Calculated properties

Crystal & Symmetry & Method & Remark & Result \\
\hline
ZrTe3 & P21/m & r²SCAN+rVV10 & - & cell volume (8 atoms) 236.2 Å³; volume per atom 29.52 Å³ \\
CsLi$_{6}$IrO$_{6}$ & R-3m & r2SCAN & - & conventional cell volume (hexagonal axes) 433.9 Å³; number of formula units Z 3; volume per atom 10.33 Å³ \\
PdSeS & P2$_{1}$3 & r2SCAN & - & unit-cell volume 225.3 Å³; number of atoms in the cell 12 \\
TaWTi$_{2}$ & F-43m & r2SCAN & doubtful & volume of the conventional unit cell 270.4 Å³; number of formula units Z 4 \\
PbCdSe$_{2}$ & P3m1 & PBEsol & - & cell volume 131.3 Å³; number of formula units Z 1 \\
NiTc$_{2}$O$_{8}$ & C2/c & r2SCAN & - & volume of the unit cell 627.0 Å³; number of formula units Z 4 \\
Ti2NbMn3 & P4/mmm & PBEsol & - & unit cell volume 78.88 Å³; number of formula units Z 1; volume per atom 13.15 Å³ \\
RbLiCdSe$_{2}$ & I-4m2 & r2SCAN & - & unit cell volume 271.1 Å³; number of formula units Z 2; volume per atom 27.11 Å³ \\
SO$_{3}$ & P2$_{1}$/c & HSE06+D3(BJ) & - & unit cell volume (16 atoms) 213.4 Å³ \\
Na2SnMoN4 & I-4 & PBEsol & - & unit cell volume 247.1 Å³; number of atoms in the cell 16; volume per atom 15.44 Å³ \\
Ba$_{4}$SnBr$_{10}$ & I4/m & GAM & - & unit cell volume (Z = 2) 1180 Å³; volume per atom 39.34 Å³ \\
CuNiZn$_{2}$Ge & P2/m & PBEsol & - & unit-cell volume 137.3 Å³; number of formula units Z 2 \\
GaAl$_{2}$P$_{2}$As & I-4m2 & PBE & - & cell volume V (Z = 2) 262.9 Å³ \\
ScAgSSe & Cm & optPBE-vdW & - & unit-cell volume (8 atoms) 170.7 Å³ \\
Ba$_{4}$Sb$_{2}$O & I4mm & r²SCAN+rVV10 & - & volume of the conventional unit cell (14 atoms) 504.3 Å³ \\
KLiMoO$_{4}$ & Cc & r2SCAN & - & volume of the conventional unit cell 463.1 Å³; number of formula units Z 4; volume per atom 16.54 Å³ \\